compound & space group & theory & result \\
\hline
Y$_2$AsP & P4/mmm & r2SCAN & energy above the convex hull 9 meV per atom; E$_{coh}$ 5.46 eV/atom; DOS at the Fermi level 0.07 per eV per atom; bare electronic specific heat coefficient γ 0.68 mJ/(mol K²); density 4.94 g/cc \\
Ti2CoZn2 & I4/mmm & r2SCAN & energy above the convex hull 117 meV per atom; E$_{coh}$ 3.63 eV/atom; DOS at the Fermi level 0.61 per eV per atom; bare electronic specific heat coefficient γ 7.25 mJ/(mol K²); density 6.61 g/cc \\
RuFeLa$_2$As$_2$O$_2$ & P$\bar{4}$m2 & r2SCAN & energy above the convex hull 40 meV per atom; E$_{coh}$ 5.79 eV/atom; DOS at the Fermi level 0.07 per eV per atom; bare electronic specific heat coefficient γ 1.28 mJ/(mol K²); density 7.06 g/cc \\
BiPdSr & P6$_3$/mmc & r2SCAN+rVV10 & energy above the convex hull 41 meV per atom; E$_{coh}$ 3.77 eV/atom; DOS at the Fermi level 0.90 per eV per atom; bare electronic specific heat coefficient γ 6.36 mJ/(mol K²); density 7.88 g/cc; heat of formation with spin-orbit effects included -0.774 eV/atom \\
Sn$_2$ZnNi$_8$ & Immm & r2SCAN & energy above the convex hull 70 meV per atom; E$_{coh}$ 4.18 eV/atom; DOS at the Fermi level 0.87 per eV per atom; bare electronic specific heat coefficient γ 22.4 mJ/(mol K²); density 9.14 g/cc; heat of formation with spin-orbit effects included -0.073 eV/atom \\
VNbAu$_2$S$_4$ & P$\bar{6}$m2 & r2SCAN & energy above the convex hull 3 meV per atom; E$_{coh}$ 4.61 eV/atom; DOS at the Fermi level 0.03 per eV per atom; bare electronic specific heat coefficient γ 0.64 mJ/(mol K²); density 7.63 g/cc \\
AlMg$_2$Y & P4/mmm & r2SCAN & energy above the convex hull 49 meV per atom; E$_{coh}$ 3.01 eV/atom; DOS at the Fermi level 0.49 per eV per atom; bare electronic specific heat coefficient γ 4.68 mJ/(mol K²); density 2.98 g/cc \\
MnZn13 & C2/m & r2SCAN & energy above the convex hull 64 meV per atom; E$_{coh}$ 1.56 eV/atom; DOS at the Fermi level 0.23 per eV per atom; bare electronic specific heat coefficient γ 7.7 mJ/(mol K²); density 7.29 g/cc \\
Ir$_3$HfB$_4$ & P6$_3$/m & r2SCAN & energy above the convex hull 20 meV per atom; E$_{coh}$ 7.12 eV/atom; DOS at the Fermi level 0.29 per eV per atom; bare electronic specific heat coefficient γ 5.52 mJ/(mol K²); density 15.2 g/cc; heat of formation with spin-orbit effects included -0.544 eV/atom \\
Al$_3$Mo & C2/m & r2SCAN & energy above the convex hull 0.0 meV per atom; E$_{coh}$ 4.46 eV/atom; DOS at the Fermi level 0.02 per eV per atom; bare electronic specific heat coefficient γ 0.24 mJ/(mol K²); density 4.91 g/cc \\
Ga$_2$RhLa$_2$ & C2/m & r2SCAN & energy above the convex hull 51 meV per atom; E$_{coh}$ 4.57 eV/atom; DOS at the Fermi level 0.73 per eV per atom; bare electronic specific heat coefficient γ 8.60 mJ/(mol K²); density 6.98 g/cc \\
AgPtIr & P4/nmm & r2SCAN & energy above the convex hull 57 meV per atom; E$_{coh}$ 5.22 eV/atom; DOS at the Fermi level 0.61 per eV per atom; bare electronic specific heat coefficient γ 4.29 mJ/(mol K²); density 17.74 g/cc; heat of formation with spin-orbit effects included 0.006 eV/atom \\